DFT results

r²SCAN gives Ni₃Cr₂B₆ (space group Amm2) a number of electrons in occupied 3d states per Cr atom of 5.2, an occupied Cr 3d band center relative to the Fermi level of -2.85 eV, a number of electrons in occupied 3d states per Ni atom of 8.7, an occupied Ni 3d band center relative to the Fermi level of -2.98 eV, a number of electrons in occupied 2p states per B atom of 2.6 and an occupied B 2p band center relative to the Fermi level of -5.92 eV.